HgZnSn2P4 (I-4) by r2SCAN+rVV10 → unit cell volume (16 atoms) 378.9 Å³, volume per atom 23.68 Å³
Ti₂Nb₂W₂HgBi (Cmcm, #63) by r²SCAN → unit cell volume (Z = 4) 618.6 Å³
barium calcium ruthenium selenide (Ba₃CaRu₂Se₉) (P3̄m1, #164) by OFR2 → unit cell volume (15 atoms) 392.4 Å³, volume per atom 26.16 Å³
Hf-Zr-Ni compound Hf₄ZrNi₁₅ (P4/mmm, #123) by r²SCAN → unit cell volume 253.0 Å³, number of atoms in the cell 20
NaCl-type cerium monoxide by r²SCAN → unit cell volume (8 atoms) 122.3 Å³
CaGa2P2 (P63/mmc) by DFT-LDA → unit cell volume 200.9 Å³, number of formula units Z 2
Gd2MnN3 (Immm) by r²SCAN → unit cell volume 159.5 Å³, number of formula units Z 2
Ag₂BiAsO₆ (R3, #146) by DFT-LDA → unit cell volume (hexagonal axes, Z = 3) 381.2 Å³
lead mercury telluride (Pb₃HgTe₄) (P4/mmm, #123) by r²SCAN → unit cell volume (Z = 1) 266.9 Å³, volume per atom 33.37 Å³
Ru-Pt compound Ru₅Pt (P6̄m2, #187) by r²SCAN → unit cell volume 82.87 Å³, number of atoms in the cell 6, volume per atom 13.81 Å³
orthorhombic Ag₈GeS₆ by B3LYP (remark: it relaxed far from the starting structure) → unit cell volume 1348 Å³, number of atoms in the cell 60
Ti-Fe-Al compound TiFe₂Al₅ (I4/mmm, #139) by EAM (force field) → unit cell volume (16 atoms) 252.2 Å³